First-principles data

We ran r2SCAN meta-GGA on LaMgCu2 [P63/mmc] and found that its volume is 21 Å³/atom.
We ran r2SCAN+rVV10 on Am2OI3 [C2/m] and found that its volume is 32 Å³/atom.